1. cubic Pt4C (Pm-3m, cubic): DFT-PBE conventional cell volume 72.19 Å³, number of atoms in the cell 5
2. In3Al2P5 (C2/m): DFT-r2SCAN volume of the unit cell 377.4 Å³, number of formula units Z 2
3. trigonal Li2LaAgI6 (P-3m1, trigonal): vdW-DF3-opt1 unit cell volume 501.2 Å³, number of formula units Z 1
4. cubic LaTiO3 (Pm-3m): revPBE cell volume V 62.94 Å³, number of atoms in the cell 5, volume per atom 12.59 Å³